Within PET-MAD-S 1.6 (machine-learned potential), tetragonal Ag2CdSiS4 [I-42m] is found to have a cell volume (16 atoms) of 356.7 Å³.
Te-I was studied in LDA, where its volume of the conventional unit cell equals 92.94 Å³ and its number of atoms in the cell equals 3.
cubic SrLaIn4 [F-43m] was studied in r2SCAN, where its cell volume (24 atoms) equals 671.3 Å³ and its volume per atom equals 27.97 Å³.
Within r²SCAN+rVV10, monoclinic C8H16MnN8O6 [P2_1/c] is found to have a conventional cell volume of 735.5 Å³ and a number of atoms in the cell of 78.
monoclinic Y2Ir2AlGa2 [Cm] was studied in r2SCAN, where its cell volume equals 265.6 Å³ and its number of formula units Z equals 2.
Within r2SCAN, orthorhombic FeBrCl [P222_1] is found to have a volume of the unit cell (6 atoms) of 170.5 Å³ and a volume per atom of 28.41 Å³.
Hg2NbBr5 [I4mm] was studied in r²SCAN+rVV10, where its volume of the unit cell (16 atoms) equals 513.8 Å³.
Within r²SCAN+U, monoclinic Cu2Ta4O11 [Cc] is found to have a unit cell volume of 836.4 Å³ and a number of formula units Z of 4.
Within PET-OMat-S (machine-learned potential), monoclinic Mn3FePt4Ni5 [Cm] (remark: not the ground state) is found to have a cell volume V of 340.8 Å³ and a number of formula units Z of 2.
Within r²SCAN+D3(BJ), monoclinic W2Se3S [Cm] is found to have a volume of the unit cell of 479.9 Å³ and a number of formula units Z of 4.
rhombohedral YZrP2 [R-3m] was studied in rMS-RPBEl, where its cell volume (hexagonal axes) equals 246.1 Å³ and its number of atoms in the cell equals 12.
Within B3LYP, orthorhombic La3CuO2S3 [Pnma] is found to have a cell volume (Z = 4) of 727.9 Å³ and a volume per atom of 20.22 Å³.
Within PBEsol, monoclinic HfSnO4 [P2_1/m] is found to have a cell volume V (12 atoms) of 138.5 Å³.
hexagonal Ta3AsP2 [P-6m2] was studied in HSE06, where its cell volume equals 96.83 Å³, its number of formula units Z equals 1 and its volume per atom equals 16.14 Å³.
Within r²SCAN+rVV10, hexagonal NaCr3S3 [P6_3/m] is found to have a volume of the unit cell of 252.3 Å³ and a number of formula units Z of 2.
cubic CuNi2Se4 [Fd-3m] was studied in r2SCAN, where its unit-cell volume (56 atoms) equals 1023 Å³.
Within BEEF-vdW, In3BP3As [Amm2] is found to have a volume of the conventional unit cell (Z = 2) of 374.0 Å³.
tetragonal CuIn2AsS2 [I-4m2] was studied in vdW-DF2, where its unit cell volume equals 318.9 Å³ and its number of atoms in the cell equals 12.
Within r²SCAN+rVV10, monoclinic BaAg8S5 [P2_1/m] is found to have a unit cell volume of 1142 Å³ and a number of formula units Z of 4.
Within r²SCAN+rVV10, tetragonal Bi2TeO4Br2 [I4/mmm] is found to have a cell volume V (Z = 2) of 326.2 Å³.
BaCaZnTe3 [Cmcm] was studied in r²SCAN+D3(BJ), where its volume of the conventional unit cell (Z = 4) equals 786.4 Å³.
Within r²SCAN+rVV10, monoclinic MnFeSe2I [C2/m] is found to have a cell volume of 501.4 Å³ and a number of atoms in the cell of 20.
AuCu3-type LaPd3 was studied in HSE06, where its unit cell volume equals 74.16 Å³, its number of formula units Z equals 1 and its volume per atom equals 18.54 Å³.
Within r2SCAN, triclinic CaNb4O10 [P1] is found to have a unit-cell volume (Z = 1) of 185.1 Å³.
Within mBEEF, CdZn2SSe2 [I-4m2] is found to have a volume of the conventional unit cell (Z = 2) of 286.8 Å³.
Within PBE, tetragonal Li2CrAs2 [I-42d] is found to have a unit cell volume (20 atoms) of 412.4 Å³.
Ca3Hg2P4 [C2/m] was studied in r²SCAN+D3(BJ)-ATM, where its unit cell volume equals 393.5 Å³ and its number of atoms in the cell equals 18.
Within HISS, hexagonal VNi3 [P6_3/mmc] (remark: doubtful: a missing or small moment may come from starting with too little spin, or none) is found to have a conventional cell volume (8 atoms) of 84.99 Å³ and a volume per atom of 10.62 Å³.
Within PBEsol, hexagonal K3Sb [P6_3/mmc] is found to have a volume of the unit cell (8 atoms) of 335.3 Å³ and a volume per atom of 41.91 Å³.
Within HSE06, rhombohedral LiOsF6 [R-3] is found to have a unit cell volume (hexagonal axes) of 336.8 Å³ and a number of formula units Z of 3.
Within HSEsol+SOC, tetragonal NbRe3 [P4_2/mmc] is found to have a cell volume V (8 atoms) of 121.2 Å³.
rhombohedral LuTiO3 [R3c] was studied in r2SCAN, where its unit-cell volume (hexagonal axes, Z = 6) equals 355.8 Å³.